With r2SCAN+rVV10, we obtain for a-Ga$_{0.38}$Sn$_{0.33}$In$_{0.29}$O$_{1.67}$ (remark: a learned potential made the glass; this method failed its lab check; its conductivities tend to be low) an Allen-Feldman thermal conductivity at 600 K of 0.911 W/m·K.